Calculated properties

Within DFT-r2SCAN, tetragonal LiMg2GaS4 (I-42m) is found to have a ρ_calc of 2.453 g/cm^3, an average nearest-neighbor distance of 2.348 Å, an a-axis length of 5.647 Å, a unit-cell parameter c of 10.76 Å and an avg. NN distance at the Mg site (4 neighbors) of 2.443 Å.

orthorhombic dirubidium pentafluoroaluminate (Pnma) was studied in DFT-r2SCAN, where its ρ_calc equals 3.98 g/cm^3, its energy relative to competing phases equals -5 meV/atom and its energy of cohesion equals 4.70 eV/atom.

Within DFT-r2SCAN, spinel Li2MgMn3O8 is found to have a ρ_calc of 4.04 g/cm^3, an energy relative to competing phases of -25 meV/atom and an energy of cohesion of 4.97 eV/atom.

Within r2SCAN+rVV10, a-HfO2-ZrO2 (molar ratio 82:18) (remark: a learned potential made the glass) is found to have a volumetric mass density of 8.802 g/cm^3, an E-modulus of 152.249 GPa, an average coordination number of the cations of 6.518, an average distance between bonded atoms of 2.111 Å and a formation energy per atom of -3.714 eV/atom.

WSbO5 (Cc) was studied in r2SCAN+rVV10, where its ρ_calc equals 7.34 g/cm^3, its energy relative to competing phases equals 32 meV/atom and its energy of cohesion equals 5.61 eV/atom.

orthorhombic Ca3Zn2O5 (Pbam) was studied in DFT-r2SCAN, where its ρ_calc equals 4.17 g/cm^3, its energy relative to competing phases equals 65 meV/atom and its energy of cohesion equals 4.86 eV/atom.

amorphous Zr31Cu27Mo26N16 was studied in DFT-r2SCAN (remark: a learned potential made the glass), where its volumetric mass density equals 7.876 g/cm^3 and its formation energy per atom equals -0.324 eV/atom.

wurtzite carborundum was studied in DFT-r2SCAN, where its ρ_calc equals 3.22 g/cm^3, its energy relative to competing phases equals -295 meV/atom and its energy of cohesion equals 6.44 eV/atom. Experimentally, it has a density of 3.2 g/cm³ (2H wurtzite, single crystal, X-ray density, X-ray diffraction). Experimentally, SiC (phase not stated) has a cohesive energy of 6.115 eV per atom.

Within r2SCAN+rVV10, trigonal Ga3Mo4TeSe10 (P321) (spin polarization neglected) is found to have a ρ_calc of 6.04 g/cm^3 and an energy of cohesion of 4.15 eV/atom.

Within DFT-r2SCAN, Ba3ZnIn (Cmcm) is found to have a ρ_calc of 4.62 g/cm^3, an energy relative to competing phases of 24 meV/atom, an energy of cohesion of 2.31 eV/atom and a density of states at the Fermi level of 0.63 per eV per atom.

Within DFT-r2SCAN, orthorhombic FeIr3Ni2 (Cmmm) is found to have a ρ_calc of 16.34 g/cm^3, an average nearest-neighbor distance of 2.584 Å, an a-axis length of 3.795 Å, a cell length b of 11.30 Å, a unit-cell parameter c of 3.553 Å and an avg. NN distance at the Ir site (12 neighbors) of 2.621 Å.

orthorhombic ThMnAl (Imma) was studied in DFT-r2SCAN, where its ρ_calc equals 8.32 g/cm^3, its energy relative to competing phases equals -18 meV/atom, its energy of cohesion equals 4.55 eV/atom and its density of states at the Fermi level equals 0.87 per eV per atom.

Within r2SCAN+rVV10, amorphous Zn42Ge30W20In8 oxide (remark: a learned potential made the glass) is found to have a density d of 5.58 g/cm^3.

Within r2SCAN+rVV10, a-TiO2–GeO2–PbO (75 mol% TiO2, 15 mol% GeO2, 10 mol% PbO) (remark: a learned potential made the glass) is found to have a volumetric mass density of 4.514 g/cm^3, an E-modulus of 93.697 GPa, an average coordination number of the cations of 5.505, an average distance between bonded atoms of 1.993 Å and a formation energy per atom of -2.915 eV/atom.

Within r2SCAN+U, SrCuCdF7 (P21/c) is found to have a ρ_calc of 5.13 g/cm^3 and an energy relative to competing phases of -5 meV/atom.

cubic PdSbF6 (Fm-3m) was studied in DFT-r2SCAN, where its ρ_calc equals 3.83 g/cm^3.

monoclinic FeAlTiO5 (C2/m) was studied in r2SCAN+U, where its ρ_calc equals 4.04 g/cm^3 and its energy relative to competing phases equals 36 meV/atom.

Within DFT-r2SCAN, orthorhombic Ca3Hf2O7 (Cmcm) is found to have a ρ_calc of 6.06 g/cm^3, an energy relative to competing phases of 54 meV/atom and an energy of cohesion of 6.77 eV/atom.

hexagonal Zr3Nb2Sb3 (P63/mcm) was studied in DFT-r2SCAN, where its ρ_calc equals 8.07 g/cm^3, its energy of cohesion equals 5.28 eV/atom and its density of states at the Fermi level equals 0.691 per eV per atom.

Within r2SCAN+rVV10, orthorhombic Sc7Ge2Te2 (Imm2) is found to have a ρ_calc of 4.86 g/cm^3, an energy relative to competing phases of 41 meV/atom, an energy of cohesion of 4.81 eV/atom and a density of states at the Fermi level of 0.57 per eV per atom.

Within r2SCAN+rVV10, monoclinic GeSbSe (C2/m) is found to have a ρ_calc of 5.34 g/cm^3, an energy relative to competing phases of 66 meV/atom and an energy of cohesion of 3.28 eV/atom.

Within DFT-HSE06, monoclinic Ca3Al2GaSi2TaO14 (C2) is found to have a ρ_calc of 4.209 g/cm^3, an average nearest-neighbor distance of 1.797 Å, an a-axis length of 13.96 Å, a cell length b of 8.076 Å, a unit-cell parameter c of 4.935 Å and a ∠(a, c) of the conventional cell of 90.34 °.

Within DFT-r2SCAN, hexagonal Mn2CoPo3 (P63/mmc) is found to have a ρ_calc of 8.80 g/cm^3, an energy relative to competing phases of 131 meV/atom, an energy of cohesion of 3.04 eV/atom and a density of states at the Fermi level of 0.30 per eV per atom.

a-Si0.95Y0.05O0.44N1.02 was studied in r2SCAN+rVV10 (remark: a learned potential made the glass), where its volumetric mass density equals 3.062 g/cm^3, its E-modulus equals 197.299 GPa, its average coordination number of the cations equals 4.141, its average distance between bonded atoms equals 1.767 Å and its formation energy per atom equals -1.605 eV/atom.